Calculated properties

We ran HSE on sodium lithium cobalt oxide (Na2Li3CoO4) [Pnnm] and found that its calculated E_gap is 3.30 eV. We ran r²SCAN+rVV10 on Sr6TeSe3S2 [C2/m] and found that its calculated E_gap is 2.32 eV. When MgZnSSe [R3m] is calculated with DFT-LDA, the calculated E_gap is 1.72 eV. We ran r²SCAN+rVV10 on radium yttrium molybdenum oxide (Ra2YMoO6) [Fm-3m] (+1.5% (001) biaxial strain, out-of-plane dimension fixed) and found that its calculated E_gap is 0.00 eV. We ran HSE on Cd2Zn3SeSTe3 [Cm] and found that its calculated E_gap is 1.06 eV. When ordered ZnS0.5Se0.25Te0.25 [P3m1] (uniaxial ε_[0001] = +2%, ε⊥ = 0) is calculated with GGA-PBEsol (remark: doubtful: the gap is so narrow that the bands may be crossed or inverted), the calculated E_gap is 0.13 eV. When ruthenium carbide (RuC) [Immm] (lattice parameters set to RuB values) is calculated with HSE, the calculated E_gap is 0.00 eV. When yttrium nickel germanide (Y2NiGe) [P21/m] is calculated with r²SCAN, the calculated E_gap is 0.00 eV. We ran HSE on an ordered Cd0.6Hg0.4S0.2Te0.8(11-20) slab [R3m] (film thickness 4.5 Å) and found that its calculated E_gap is 2.45 eV. We ran HSE on Rb3Ge2TaO8 [P-3m1] and found that its calculated E_gap is 4.92 eV. When Cu2GeSe3 [Cmc21] (ε_biax = -1% in the (010) plane) is calculated with N12-SX, the calculated E_gap is 0.93 eV. When unstrained Cu2GeSe3 (Imm2) is measured, the band gap is 0.8 eV. When ilmenite NaSbO3 [R-3] is calculated with G0W0 with spin-orbit coupling, the calculated E_gap is 5.72 eV. In experiments on it, the band gap is 3.6 eV (ilmenite). When Zr2FeZn3 intermetallic [P63/mmc] is calculated with LDA+SOC, the calculated E_gap is 0.00 eV. We ran r²SCAN+U on Sr2Cr2O5N [P4/mmm] and found that its calculated E_gap is 0.00 eV. We ran HSE on Ba5P2OS [Cmc21] and found that its calculated E_gap is 1.25 eV. When manganese copper phosphide (MnCuP) [Pnma] is calculated with HSE, the calculated E_gap is 0.49 eV. We ran HSE06+D3 on Ge(TeO3)2 [P-3] and found that its calculated E_gap is 3.87 eV. We ran HSE on rhombohedral Ca3SiO5 [R3m] (-3.6% biaxial strain in the (10-10) plane, other dimensions held) and found that its calculated E_gap is 4.89 eV. We ran HSE on zirconium molybdenum nitride (ZrMoN) [P4/nmm] and found that its calculated E_gap is 0.00 eV. When LiTlTiF6 [P312] (+3% biaxial strain in the (0001) plane) is calculated with HSE, the calculated E_gap is 5.14 eV. When Sc4Rh3Ga intermetallic [P4/mmm] is calculated with r²SCAN, the calculated E_gap is 0.00 eV. We ran HSE on Ta8Ag [I4/mmm] and found that its calculated E_gap is 0.00 eV. When Ti2InC [P63/mmc] is calculated with r²SCAN-L, the calculated E_gap is 0.00 eV. Experiment gives Ti2InC (P63/mmc) a band gap of 0 eV (a metal, no gap). When LiMoPO [Pmma] (lattice parameters set to LiMnPO values) is calculated with PBEsol+DMFT, the calculated E_gap is 0.00 eV.